compound	symmetry	functional	remark	result
a-Co₈₃Hf₁₇	-	r2SCAN	a learned potential made the glass	mass density (ρ) 10.507 g/cm³; ⟨CN⟩ 12.515; average bond distance 2.615 Å; energy of formation ΔE_f -0.036 eV atom⁻¹
non-crystalline Hf₀.₈₄La₀.₁₆O₀.₇₈₇N₀.₇₅₆	-	r2SCAN+rVV10	a learned potential made the glass	mass density (ρ) 9.264 g/cm³; Young's modulus of elasticity 137.893 GPa; avg. CN of cations 5.921; average bond distance 2.209 Å; energy of formation ΔE_f -2.707 eV atom⁻¹
RhCoFe₂	P4/mmm	r2SCAN	-	calculated density 9.14 g/cm³; decomposition energy (negative if stable) 11 meV per atom; cohesive energy E_c 5.09 eV atom⁻¹; Fermi-level density of states 0.65 per eV per atom
GaLuCs₂O₄	Cc	r2SCAN	-	calculated density 5.61 g/cm³; decomposition energy (negative if stable) 40 meV per atom; cohesive energy E_c 4.90 eV atom⁻¹
non-crystalline 77.3HfO₂-22.7Al₂O₃ (mol%)	-	r2SCAN+rVV10	a learned potential made the glass	mass density (ρ) 7.64 g/cm³
Pd5CuHg3	C2/m	r2SCAN	-	calculated density 13.56 g/cm³; cohesive energy E_c 3.06 eV atom⁻¹; Fermi-level density of states 0.267 per eV per atom
amorphous Al79Si16Ti5 oxide	-	r2SCAN+rVV10	a learned potential made the glass	mass density (ρ) 3.089 g/cm³; Young's modulus of elasticity 136.675 GPa; avg. CN of cations 4.539; average bond distance 1.790 Å; energy of formation ΔE_f -3.171 eV atom⁻¹
FeZn3Te4	P-42m	PBEsol	-	calculated density 5.761 g/cm³; mean nearest-neighbour distance 2.590 Å; lattice constant a 6.040 Å; c lattice constant 6.023 Å; mean distance between the iron site and the 4 closest atoms 2.567 Å
non-crystalline 55SnO₂-28.1ZrO₂-9.9Al₂O₃-7In₂O₃ (mol%)	-	r2SCAN+rVV10	a learned potential made the glass	mass density (ρ) 5.867 g/cm³; Young's modulus of elasticity 130.663 GPa; avg. CN of cations 5.802; average bond distance 2.061 Å; energy of formation ΔE_f -2.447 eV atom⁻¹
Pt₃Te₂	C2/m	r2SCAN+D4	-	calculated density 12.72 g/cm³; decomposition energy (negative if stable) 70 meV per atom; Fermi-level density of states 0.40 per eV per atom
Ti₃HfN₄	Pm3̄m	r2SCAN	-	calculated density 7.76 g/cm³; decomposition energy (negative if stable) 38 meV per atom; cohesive energy E_c 6.86 eV atom⁻¹; Fermi-level density of states 0.41 per eV per atom
Co₉MgLa₂	R3m	r2SCAN	-	calculated density 7.69 g/cm³